DFT results

With r2SCAN+rVV10 with HSE06 band edges, we obtain for I4/mcm CuAl2(110) on P63/mmc WS2(0001) (remark: this method failed a lab check: a barrier's change between two metals on one substrate) an n-type Schottky barrier height of 0.54 eV and a p-type Schottky barrier height of 0.96 eV.